DFT results

We ran r2SCAN+U on Ba<sub>2</sub>FeO<sub>4</sub> (space group Pnma) and found that its total magnetic moment per atom is 0.00 μB/atom.
We ran r2SCAN+SOC on Ag<sub>2</sub>CdGaF<sub>8</sub> (space group P2/m) and found that its spin magnetization is 0.07 T.
We ran r²SCAN on Sc<sub>2</sub>ZnAl<sub>9</sub> (space group P4/mmm) and found that its ratio of absorption cross-section to particle volume for a small sphere suspended in water at wavelengths of 400 to 700 nm is 8.8 μm²/μm³ and its ratio of absorption cross-section to particle volume for a small sphere suspended in water at wavelengths of 700 to 1350 nm is 3.2 μm²/μm³.
When tin at the arsenic position (Sn<sub>As</sub>) in Sc<sub>4</sub>PAsSb<sub>2</sub> (space group P2/m) (1 of 4 replaced) is calculated with HSE06, the DOS within ~0.4 eV of E<sub>F</sub> is 0.171 states/eV per atom.
We ran r²SCAN on CaIn<sub>15</sub>Sn<sub>4</sub> (space group P4/mmm) and found that its ratio of absorption cross-section to particle volume for a small sphere suspended in water at wavelengths of 400 to 700 nm is 4.8 μm²/μm³ and its ratio of absorption cross-section to particle volume for a small sphere suspended in water at wavelengths of 700 to 1350 nm is 1.3 μm²/μm³.
We ran r²SCAN on Ca<sub>2</sub>RhN<sub>2</sub> (space group I4/mmm) and found that its imaginary part of the dielectric constant due to interband transitions at 0.5 eV is 20, its imaginary part of the dielectric constant due to interband transitions at 0.75 eV is 23, its imaginary part of the dielectric constant due to interband transitions at 1 eV is 11, its imaginary part of the dielectric constant due to interband transitions at 1.25 eV is 6.7, its imaginary part of the dielectric constant due to interband transitions at 1.5 eV is 4.3 and its imaginary part of the dielectric constant due to interband transitions at 2 eV is 12.
We ran MACE-MPA-0 (machine-learned potential) on Zr<sub>3</sub>TiN<sub>4</sub>O<sub>2</sub> (space group Cm) and found that its Debye temperature from elastic constants is 529.1 K.
When BaNiCuGe<sub>2</sub> (space group I-4m2) is calculated with r²SCAN, the imaginary part of the dielectric constant due to interband transitions at 0.5 eV is 12, the imaginary part of the dielectric constant due to interband transitions at 0.75 eV is 16, the imaginary part of the dielectric constant due to interband transitions at 1 eV is 20, the imaginary part of the dielectric constant due to interband transitions at 1.25 eV is 26, the imaginary part of the dielectric constant due to interband transitions at 1.5 eV is 23 and the imaginary part of the dielectric constant due to interband transitions at 2 eV is 10.
When Rb<sub>3</sub>Ce<sub>3</sub>PuS<sub>8</sub> (space group R-3m) is calculated with r2SCAN+rVV10, the transport spin polarisation is 100 %.
We ran r²SCAN on Mg<sub>4</sub>NiGa (space group I4/mcm) and found that its reflection dip wavelength λ<sub>dip</sub> is 550 nm and its reflectance at the dip is 64 %.
When magnesium at the copper position (Mg<sub>Cu</sub>) in CuAl<sub>3</sub>As<sub>2</sub>Se<sub>2</sub> (space group P-4m2) (at the chemical potential limit most favorable to the defect) is calculated with r2SCAN with HSE06 band edges, the defect formation energy at mid-gap is 0.67 eV.
When antimony at the selenium position (Sb<sub>Se</sub>) in ZnIr<sub>2</sub>Se<sub>4</sub> (space group I4<sub>1</sub>/amd) (1 of 16 replaced) is calculated with OFR2, the ΔE<sub>sub</sub> is 1.09 eV.
We ran r²SCAN on LiBeSb (space group P6<sub>3</sub>mc) (remark: signs depend on the cell's orientation) and found that its d<sub>33</sub> (SHG) is -136 pm/V and its d<sub>31</sub> (SHG) is -23.8 pm/V.
We ran r²SCAN on Sc<sub>3</sub>CoIr<sub>2</sub>Sn<sub>3</sub> (space group P-62m) and found that its bulk modulus is 137 GPa.
We ran r²SCAN on BaRhInGe (space group P4/nmm) and found that its average volume per atom is 27.4 Å3/atom.
When electron carriers in BaSn<sub>3</sub>Te<sub>4</sub> (space group Cmmm) is calculated with r2SCAN+SOC (remark: The undoped crystal's own electrons and holes change the coefficient by 10 μV/K or more up to 10¹⁸ per cm³ at 600 K and up to 10¹⁹ at 900 K, and the second set's often at heavier doping and lower temperature too. Those values hang on the gap, and on giving electrons and holes the same relaxation time. r2SCAN usually makes a gap too narrow. HSE06 gives these bands a gap of 0.41 eV), the peak thermoelectric power factor per relaxation time at 300 K for a thermopower magnitude of 100 μV/K or more is 2.9 ×10¹⁰ W/(m K² s) and the peak thermoelectric power factor per relaxation time at 600 K for a thermopower magnitude of 100 μV/K or more is 47 ×10¹⁰ W/(m K² s).
When Co<sub>2</sub>MoGa (space group Fm-3m) is calculated with r²SCAN, the CIELAB lightness L* is 84, the a* (CIELAB colour) is -3, the CIELAB yellow-blue coordinate b* is -1 and the CIELAB chroma is 3.
We ran r²SCAN on Sr<sub>2</sub>Ga<sub>3</sub>Si<sub>2</sub> (space group C2/m) and found that its free-carrier plasma frequency is 3.70 eV, its rms Fermi velocity ⟨v_F²⟩^(1/2) is 5.83 ×10⁵ m/s, its ρ<sub>0λ</sub> product is 22.0 ×10⁻¹⁶ Ω m², its minimum plasma energy ħω_p is 2.95 eV, its max. plasma freq. is 4.19 eV and its ρλ product along the best axis is 18.0 ×10⁻¹⁶ Ω m².
We ran r²SCAN on Zr<sub>2</sub>CTe (space group P6<sub>3</sub>/mmc) and found that its elastic constant C<sub>11</sub> is 253 GPa, its elastic constant C<sub>12</sub> is 76.9 GPa, its elastic constant C<sub>13</sub> is 86.7 GPa, its elastic constant C<sub>33</sub> is 272 GPa and its elastic constant C<sub>44</sub> is 111 GPa.
When Cs<sub>2</sub>SrCdCl<sub>6</sub> (space group Fm-3m) is calculated with PBEsol, the calculated smallest direct gap is 4.199 eV.
When CaGdAgS<sub>3</sub> (space group C2/m) is calculated with r²SCAN, the hole effective mass along b is 0.30 m0 and the m<sub>h</sub>* along c is 0.67 m0.
We ran r2SCAN+D3(BJ)-ATM+SOC on the Mg<sub>2</sub>Y (001) surface (space group I4<sub>1</sub>/amd) (thickness t = 20.6 Å) and found that its DOS within ~0.2 eV of E<sub>F</sub> is 0.973 states/eV per atom.
We ran r²SCAN on Nd2Co2Al (space group Immm) and found that its modulus of rigidity (G) is 24.3 GPa, its Young's modulus of elasticity is 65.7 GPa, its Poisson's ratio (μ) is 0.35, its mass per unit volume is 7.01 g cm⁻³, its bulk modulus is 72.0 GPa and its Ranganathan–Ostoja-Starzewski anisotropy index is 0.37.
When yttrium at the calcium position (Y<sub>Ca</sub>) in CaP<sub>4</sub>O<sub>11</sub> (space group Cmce) (at the chemical potential limit most favorable to the defect) is calculated with r2SCAN with HSE06 band edges (remark: further charges may be stable), the defect formation energy at mid-gap is 0.44 eV.
We ran r2SCAN+rVV10 with HSE06 band edges on a Ni<sub>3</sub>B (011)/LiCl (100) stack (remark: this method failed a lab check: a barrier's change between two metals on one substrate) and found that its electron barrier height is 3.88 eV and its hole barrier height is 4.01 eV.
When AcScTeO<sub>6</sub> (space group P312) is calculated with r²SCAN, the calculated E<sub>g</sub>^dir (with SOC) is 3.61 eV.
When Th<sub>11</sub>Ru<sub>12</sub>C<sub>18</sub> (space group I-43m) is calculated with r²SCAN, the orbital-resolved DOS at E<sub>F</sub> for Th 6d (eV⁻¹ per Th atom) is 0.31, the orbital-resolved DOS at E<sub>F</sub> for Th 5f (eV⁻¹ per Th atom) is 0.20, the orbital-resolved DOS at E<sub>F</sub> for Ru 4d (eV⁻¹ per Ru atom) is 0.45 and the orbital-resolved DOS at E<sub>F</sub> for C 2p (eV⁻¹ per C atom) is 0.12.
When GaAl<sub>3</sub>P<sub>2</sub>As<sub>2</sub> (space group Amm2) (under 4 GPa pressure) is calculated with r²SCAN, the lowest ω<sub>opt</sub>(Γ) (< 0 if imaginary) is 74.44 cm-1, the average lattice thermal conductivity at 300 K is 47.18 W/(m K) and the mean phonon thermal conductivity κ<sub>ph</sub> at 300 K, excluding phonon-isotope scattering is 48.11 W/(m K).
When TaW3Mo4 (space group Immm) is calculated with r²SCAN, the worst-axis ρ<sub>0λ</sub> is 10.3 ×10⁻¹⁶ Ω m².
When MgZn<sub>4</sub>S<sub>4</sub>Se (space group R3m) (biaxially strained by +3% in the (0001) plane) is calculated with LC-ωPBE, the calculated smallest direct gap is 7.503 eV.
When Pd (111) on top of β-silicon nitride-type Si<sub>3</sub>N<sub>4</sub> (0001) is calculated with r2SCAN+rVV10, the interlayer distance at the interface is 1.62 Å.
We ran r²SCAN on the (001) surface of Hf3SiO8 (space group I-42m) and found that its surface formation energy is 1.43 J/m^2.